- tetragonal GaNi6Ti (space group P4/mmm, no. 123): DFT-HSE06 (remark: doubtful: it includes the strain energy of another functional's geometry) E_f -0.35 eV/atom
- anti-CdCl2-type diyttrium carbide: vdW-DF3-opt2 E_f -0.36 eV/atom
- tetragonal MgPd2Pt (space group P4/mmm, no. 123): rSCAN (remark: doubtful: it includes the strain energy of another functional's geometry) E_f -0.52 eV/atom
- monoclinic Eu4CmO(BO3)3 (space group Cm, no. 8): DFT-r2SCAN E_f -3.08 eV/atom
- orthorhombic MoO2Cl2 (molybdenum(VI) dichloride dioxide) (space group Pmc21, no. 26): DFT (LDA) E_f -1.76 eV/atom [lab value: MoO2Cl2 (phase not stated): formation enthalpy = -171.4 kcal/mol, or -1.487 eV/atom (298 K)]
- rhombohedral AlCo6 (space group R-3, no. 148): DFT-PBEsol E_f 0.01 eV/atom
- tetragonal BiAg2BaAs (space group P4/nmm, no. 129): r2SCAN+rVV10 E_f -0.55 eV/atom
- tetragonal RhCrNb2 (space group P4/mmm, no. 123): RPA@r2SCAN E_f -0.19 eV/atom
- monoclinic Np2FrF8 (space group C2/m, no. 12): DFT-r2SCAN E_f -3.92 eV/atom
- monoclinic Zn3MgS2TeSe (space group Pm, no. 6): SevenNet-0 (machine-learned potential) E_f -0.79 eV/atom
- hexagonal RuNbZrC (space group P-6m2, no. 187): DFT-PBEsol E_f -0.44 eV/atom
- orthorhombic CoTiAs (space group Pnma, no. 62): DFT-r2SCAN E_f -0.76 eV/atom